First-principles data

Formula  Space group  Method  Result
RhRb2O4  C2/m  DFT (r2SCAN)  total magnetic moment 0.00 μB/formula unit
SrNiPaS3  Cmcm  DFT (r2SCAN)  magnetic moment per formula unit 0.00 μB
βII-FeLi2SiO4  -  r2SCAN+U  net moment per formula unit 0.00 μB
NbCoAs  Pnma  DFT (PBEsol)  net moment per formula unit 0.00 μB